r2SCAN gives a dilute Cu impurity in Pt7Li [Fm-3m] a solution energy of Cu of -0.59 eV, a solution enthalpy ΔH_sol of Cu at the solid solubility limit of 0.07 eV, a lattice volume change per dissolved copper atom of 0.6 Å3 and a solution enthalpy difference (at saturation minus from the element) of 0.66 eV.

r2SCAN gives a dilute Cu impurity in Ir5Rh3 [P4/mmm] a solution energy of Cu of 0.11 eV, a solution enthalpy ΔH_sol of Cu at the solid solubility limit of 0.11 eV, a lattice volume change per dissolved copper atom of -2.1 Å3 and a solution enthalpy difference (at saturation minus from the element) of 0.00 eV.

r2SCAN gives a dilute Cu impurity in UBC [Cmcm] a solution energy of Cu of 1.49 eV, a solution enthalpy ΔH_sol of Cu at the solid solubility limit of 1.49 eV, a lattice volume change per dissolved copper atom of 9.5 Å3 and a solution enthalpy difference (at saturation minus from the element) of 0.00 eV.